Computed values

AlTlSiO4 [No. 62] / r²SCAN / average net Bader charge per Tl atom: 0.81 e / average net Bader charge per Al atom: 2.59 e / average net Bader charge per Si atom: 3.34 e / average net Bader charge per O atom: -1.68 e